Computed values

crystal & symmetry & theory & remark & result \\
\hline
ZnAg4F7 & C2/m, monoclinic & r2SCAN meta-GGA & - & unit cell volume 320.4 Å³; number of atoms in the cell 24 \\
Bi2CuMn2 & P-6m2, hexagonal & r2SCAN meta-GGA & - & volume of the unit cell (Z = 1) 106.7 Å³ \\
HgCu2GeS2Te2 & C2, monoclinic & DFT (PBEsol) & - & unit-cell volume 374.5 Å³; number of atoms in the cell 16; volume per atom 23.40 Å³ \\
TaNb5C6 & P-6 & r2SCAN meta-GGA & - & unit cell volume 146.5 Å³; number of atoms in the cell 12; volume per atom 12.21 Å³ \\
CuFe7C2 & P4/mmm & DFT-LDA & - & cell volume V 99.40 Å³; number of formula units Z 1; volume per atom 9.940 Å³ \\
Mo8W & I4/mmm, tetragonal & EAM (force field) & - & unit cell volume 282.3 Å³; number of formula units Z 2 \\
AlGa2InP4 & P-42m, tetragonal & DFT (PBEsol) & - & volume of the conventional unit cell 171.4 Å³; number of atoms in the cell 8 \\
LiBO2 (lithium metaborate) & I-42d, tetragonal & r²SCANh & - & volume of the unit cell 113.1 Å³; number of formula units Z 4 \\
Nb5Mg5O17 & Pnnm, orthorhombic & r2SCAN meta-GGA & - & unit-cell volume 656.1 Å³; number of atoms in the cell 54 \\
Al3PSb2 & I-4m2, tetragonal & PBEsol+D3 & - & cell volume (12 atoms) 311.3 Å³ \\
NbHf2N3 & P-3m1, trigonal & PET-OMat-S (machine-learned potential) & - & unit cell volume 68.81 Å³; number of formula units Z 1 \\
Ga3IrLa & I4mm, tetragonal & AM05 & - & volume of the conventional unit cell 193.8 Å³; number of formula units Z 2; volume per atom 19.38 Å³ \\
Zn6Hg2SeSTe6 & Cm, monoclinic & Stillinger-Weber (force field) & - & unit cell volume 892.4 Å³; number of formula units Z 2 \\
GaTi3N4 & Pm-3m, cubic & PET-OMat-S (machine-learned potential) & - & unit cell volume (Z = 1) 78.00 Å³ \\
TaTlO3 & Pm-3m, cubic & r²SCANh & - & cell volume (5 atoms) 65.70 Å³ \\
VCsN2 & Fd-3m, cubic & r2SCAN meta-GGA & - & conventional cell volume 575.4 Å³; number of atoms in the cell 32; volume per atom 17.98 Å³ \\
Re3S3Se2Te & Cm, monoclinic & rVV10 & - & unit cell volume (Z = 2) 372.3 Å³; volume per atom 20.68 Å³ \\
Si6C4SnGe & P1, triclinic & DFT (PBEsol) & doubtful: it relaxed to a cell whose proportions differ from the given one's by over 8% & unit cell volume (12 atoms) 162.1 Å³ \\
Ca2Ti6O11N2 & Cm & r2SCAN meta-GGA & - & cell volume 512.0 Å³; number of atoms in the cell 42 \\
Ca2Zn3Se2Te3 & R3m & PET-OMAD-S (machine-learned potential) & - & volume of the unit cell (hexagonal axes, Z = 3) 909.4 Å³ \\
BaAsF & C2/m, monoclinic & r²SCAN+rVV10 & - & unit-cell volume (Z = 4) 291.1 Å³ \\
Ba2CaHg2 & P4/mbm & r²SCAN+rVV10 & - & unit cell volume 377.2 Å³; number of formula units Z 2 \\
MgInZr8Ag2 & I4/mmm & r2SCAN meta-GGA & - & unit-cell volume (Z = 2) 528.7 Å³ \\
MnGeSi2N5 & P21/c, monoclinic & r2SCAN meta-GGA & - & cell volume (Z = 4) 404.3 Å³ \\